DFT results

We ran r²SCAN+rVV10 shifted to the HSE06 gap on In2(N2H6)F8·2H2O in P-1 and found that its onset of direct absorption at 1 per μm is 7.44 eV, its computed onset above band gap is 0.24 eV, its onset of direct absorption at 10 per μm is 8.04 eV, its direct absorption at 589 nm is 0.00 per μm and its efficiency of an ideal solar cell 0.5 μm thick by direct absorption is 0.0 %.
When NaPtPS4 in I4/mcm is calculated with r²SCAN shifted to the HSE06 gap, the onset of direct absorption at 1 per μm is 3.43 eV, the computed onset above band gap is 0.82 eV, the onset of direct absorption at 10 per μm is 3.55 eV, the direct absorption at 589 nm is 0.00 per μm and the efficiency of an ideal solar cell 0.5 μm thick by direct absorption is 1.3 %.
When Bi4O11V2 in P1 is calculated with r²SCAN shifted to the HSE06 gap with spin–orbit coupling, the onset of direct absorption at 1 per μm is 3.88 eV, the computed onset above band gap is 0.09 eV, the onset of direct absorption at 10 per μm is 4.03 eV, the direct absorption at 589 nm is 0.00 per μm and the efficiency of an ideal solar cell 0.5 μm thick by direct absorption is 0.1 %.
When olivine-type lithium zinc iodide is calculated with r²SCAN+rVV10 shifted to the HSE06 gap, the onset of direct absorption at 1 per μm is 4.42 eV, the computed onset above band gap is 0.13 eV, the onset of direct absorption at 10 per μm is 4.91 eV, the direct absorption at 589 nm is 0.00 per μm and the efficiency of an ideal solar cell 0.5 μm thick by direct absorption is 0.0 %.
When INiO6Rb in P312 is calculated with r²SCAN shifted to the HSE06 gap, the onset of direct absorption at 1 per μm is 3.29 eV, the computed onset above band gap is 0.02 eV, the onset of direct absorption at 10 per μm is 3.49 eV, the direct absorption at 589 nm is 0.00 per μm and the efficiency of an ideal solar cell 0.5 μm thick by direct absorption is 2.3 %.
When LaO11Ta3Ti in C2 is calculated with r²SCAN shifted to the HSE06 gap, the onset of direct absorption at 1 per μm is 4.67 eV, the computed onset above band gap is 0.10 eV, the onset of direct absorption at 10 per μm is 4.90 eV, the direct absorption at 589 nm is 0.00 per μm and the efficiency of an ideal solar cell 0.5 μm thick by direct absorption is 0.0 %.
We ran r²SCAN+rVV10 shifted to the HSE06 gap on C2H6N8O3Pb in P21/c and found that its onset of direct absorption at 1 per μm is 5.36 eV, its computed onset above band gap is 0.10 eV, its onset of direct absorption at 10 per μm is 5.57 eV, its direct absorption at 589 nm is 0.00 per μm and its efficiency of an ideal solar cell 0.5 μm thick by direct absorption is 0.0 %.
When Cl6Fr3Np in C2/m is calculated with r²SCAN+rVV10 shifted to the HSE06 gap, the onset of direct absorption at 1 per μm is 4.46 eV, the computed onset above band gap is 1.09 eV, the onset of direct absorption at 10 per μm is 4.71 eV, the direct absorption at 589 nm is 0.00 per μm and the efficiency of an ideal solar cell 0.5 μm thick by direct absorption is 0.2 %.
When INa2O6Y in P21/c is calculated with r²SCAN shifted to the HSE06 gap, the onset of direct absorption at 1 per μm is 5.02 eV, the computed onset above band gap is 0.35 eV, the onset of direct absorption at 10 per μm is 5.87 eV, the direct absorption at 589 nm is 0.00 per μm and the efficiency of an ideal solar cell 0.5 μm thick by direct absorption is 0.0 %.
When AlBa2BiS5 in Pnma is calculated with r²SCAN shifted to the HSE06 gap with spin–orbit coupling, the onset of direct absorption at 1 per μm is 3.01 eV, the computed onset above band gap is 0.10 eV, the onset of direct absorption at 10 per μm is 3.21 eV, the direct absorption at 589 nm is 0.00 per μm and the efficiency of an ideal solar cell 0.5 μm thick by direct absorption is 4.3 %.
We ran r²SCAN+U+rVV10 shifted to the HSE06 gap on LiTlFe2Cl8 in C2/m and found that its onset of direct absorption at 1 per μm is 3.31 eV, its computed onset above band gap is 0.07 eV, its onset of direct absorption at 10 per μm is 3.47 eV, its direct absorption at 589 nm is 0.00 per μm and its efficiency of an ideal solar cell 0.5 μm thick by direct absorption is 2.2 %.
When Bi25FeO39 in P1 is calculated with r²SCAN+U shifted to the HSE06 gap, the onset of direct absorption at 1 per μm is 3.74 eV, the computed onset above band gap is 0.42 eV, the onset of direct absorption at 10 per μm is 4.02 eV, the direct absorption at 589 nm is 0.00 per μm and the efficiency of an ideal solar cell 0.5 μm thick by direct absorption is 0.5 %.
We ran r²SCAN shifted to the HSE06 gap on calcium thiosilicate in P21 and found that its onset of direct absorption at 1 per μm is 4.42 eV, its computed onset above band gap is 0.47 eV, its onset of direct absorption at 10 per μm is 4.89 eV, its direct absorption at 589 nm is 0.00 per μm and its efficiency of an ideal solar cell 0.5 μm thick by direct absorption is 0.0 %.
We ran r²SCAN+rVV10 shifted to the HSE06 gap on Ca5MgSe6 in C2/m and found that its onset of direct absorption at 1 per μm is 3.95 eV, its computed onset above band gap is 0.87 eV, its onset of direct absorption at 10 per μm is 4.13 eV, its direct absorption at 589 nm is 0.00 per μm and its efficiency of an ideal solar cell 0.5 μm thick by direct absorption is 0.1 %.
We ran r²SCAN+U+rVV10 shifted to the HSE06 gap on Br5CaMnNa in C2/c and found that its onset of direct absorption at 1 per μm is 5.10 eV, its computed onset above band gap is 0.13 eV, its onset of direct absorption at 10 per μm is 5.54 eV, its direct absorption at 589 nm is 0.00 per μm and its efficiency of an ideal solar cell 0.5 μm thick by direct absorption is 0.0 %.
When AgMgVO4 in Pnma is calculated with r²SCAN shifted to the HSE06 gap, the onset of direct absorption at 1 per μm is 3.97 eV, the computed onset above band gap is 0.15 eV, the onset of direct absorption at 10 per μm is 4.11 eV, the direct absorption at 589 nm is 0.00 per μm and the efficiency of an ideal solar cell 0.5 μm thick by direct absorption is 0.0 %.